DFT results

Compound  Symmetry  Case  Functional  Remark  Result
Bi2 O14 Sr3 V3  P1̄  -  r²SCAN  -  shear modulus 27.1 GPa; Young's modulus E 71.0 GPa; Poisson's ratio (μ) 0.31; mass density 5.47 g/cm³; bulk modulus −V(∂P/∂V) 57.9 GPa; universal anisotropy 2.2
calcium magnesium disilicate  C2/c  -  r²SCAN  -  VB1–VB2 splitting 0.00 eV
Nb1 Ni1 Sn1  F4̄3m  P = 1.5 GPa  MACE-MPA-0 (machine-learned potential)  without LO-TO splitting  highest Γ-point phonon frequency 234 cm^-1
As1 Ca1 La1 Se1  R3m  -  HSE06  -  computed bandgap energy 1.29 eV
C1 Si7 Sn2  R3m  (112̄0) surface, film 7.7 angstroms in thickness  HSE06  -  electronic density of states near the Fermi level (within about 0.2 eV) 0.236 states/eV per atom
Au1 Cu1 Ga2 Te4  I4̄  -  r²SCAN and r²SCAN+rVV10  -  highest LO frequency of the IR-active modes 218 cm^-1
As1 Ba2 P1 S6  R3  -  rVV10  without LO-TO splitting  highest Γ-point phonon frequency 576 cm^-1
LiBa3NbO6  R-3c  -  r²SCAN  -  electron DOS effective mass 2.5 m_0; N_c at 300 K 1e+20 per cm³; splitting between the lowest and second-lowest conduction bands 0.43 eV; m_h 4.3 m_0; density-of-states mass m_d* for holes 11 m_0; effective density of states in the valence band at 300 K 9.2e+20 per cm³
SnF4  I4/mmm  -  r²SCAN+rVV10  -  averaged Sn self-IFC 537 N/m; averaged F self-IFC 152 N/m
W2IrPt  P4/mmm  (110) surface, 9.6 Å film  LDA  doubtful: it includes the strain energy of another functional's geometry  surface energy 3.61 J m-2
Ba6 Bi2 Ir1  P2₁/c  -  r²SCAN+rVV10  -  magnetic moment 0.11 μB per atom
Ac1 Ce2 Rb3 S6  C2/m  -  r²SCAN+rVV10  -  average QTAIM atomic volume of Rb 28.6 Å3; average QTAIM atomic volume of Ce 20.9 Å3; average QTAIM atomic volume of Ac 25.1 Å3; average QTAIM atomic volume of S 35.7 Å3
Nb3Ir on InGaAs2(001)  -  -  r²SCAN with HSE06 band edges  this method failed its lab check  electron barrier height -0.01 eV; hole barrier height 0.53 eV
Fe1 H6 Li3 Na1  R3̄m  -  r²SCAN  -  formation enthalpy -0.36 eV/atom
Al2 O5 Si1  Pmmn  -  r²SCAN  -  magnetic moment 0.00 μB per atom
SnO  P212121  -  r²SCAN  -  electron DOS effective mass 0.50 m_0; N_c at 300 K 8.9e+18 per cm³; splitting between the lowest and second-lowest conduction bands 0.42 eV; m_h 0.52 m_0; density-of-states mass m_d* for holes 0.58 m_0; effective density of states in the valence band at 300 K 1.1e+19 per cm³
Ca1 Ga2 Ru1  Cmcm  -  r²SCAN  -  mass density 6.10 g/cm³
Ag3SI  R3  -  r²SCAN  -  principal component of the electric field gradient at the iodine site -1.78 ×10²¹ V/m²; EFG asymmetry parameter η at the I site 0.00; magnitude of the I quadrupole coupling constant 29.6 MHz; highest NQR transition frequency for I 8.87 MHz
Li2CaGeBr6  C2/c  -  r²SCAN+rVV10  -  effective mass m_n* for electrons 2° away from [101̄] 0.52 m_0; effective electron mass in the b direction 6.1 m_0; effective electron mass at 25° to the ab-plane normal 9.0 m_0
Pb2 S6 Tl3 U1  C2/m  -  r²SCAN+rVV10  -  formation energy relative to the convex hull 0.0 meV/atom; cohesive energy per atom 4.06 eV/atom; mass density 7.41 g/cm³; ΔE_f with SOC -0.840 eV/atom
ScPtGa  P-62m  W substituting for Sc, 11.1% W  HSE06  -  electronic density of states near the Fermi level (within about 0.4 eV) 0.408 states/eV per atom
N4 Nb1 W2 Zr1  P6̄m2  neutral nitrogen-site vacancy (VN) (next to 3 W and 3 Zr), 32-site supercell  r²SCAN  -  electronic density of states near the Fermi level (within about 0.4 eV) 0.316 states/eV per atom
Ba2 Fe1 S3  Pnma  -  r²SCAN+rVV10  -  electron DOS effective mass 15 m_0; N_c at 300 K 1.5e+21 per cm³; gap to the next-higher conduction band in the same spin channel 0.00 eV; m_h 9.9 m_0; density-of-states mass m_d* for holes 6.5 m_0; effective density of states in the valence band at 300 K 4.1e+20 per cm³
Pt(100)/WO₃(001) interface  -  -  r²SCAN+rVV10 with HSE06 band edges  this method failed a lab check: a barrier's change between two metals on one substrate  electron barrier height -0.29 eV; hole barrier height 1.96 eV
Pt4MgGa5  Cm  +1% uniaxial strain along [001]  HSEsol  -  electronic density of states near the Fermi level (within about 0.2 eV) 0.213 states/eV per atom; strain energy E_s 0.764 meV/atom; uniaxial stress (+ tensile, − compressive) 1.449 GPa
Pd8AuIn2  C2/m  -  r²SCAN  -  In 5p electron count per atom (filled states) 1.9; occupied In 5p band center relative to the Fermi level -3.77 eV
BaPt4B4  I4/m  (001) surface, 3.5 Å film  r²SCAN  -  surface energy 1.08 J m-2
TaNb2VN4  Pmm2  +3% biaxial strain in the (001) plane, other dimensions held  PBEsol  -  strain energy E_s 45.87 meV/atom; avg. in-plane stress (+ = tension) 22.88 GPa
Ba2 Mg1 O6 Ta1  Fm3̄m  -  r²SCAN, from the Fermi surface  -  mean plasma energy ħω_p 1.82 eV
I8 La2 Sn1  C2/m  -  r²SCAN+rVV10  -  first-neighbor distance r(Sn–I) 3.14 Å; first-neighbor distance r(La–I) 3.17 Å
B1 La1 N2  P1̄  (010) surface, outermost layer N, subsurface B  r²SCAN  -  vertical relaxation of surface nitrogen (negative towards the centre of the slab) -0.38 Å
Rh1 S4 Sn1  P2/m  -  r²SCAN+rVV10  -  formation enthalpy -0.46 eV/atom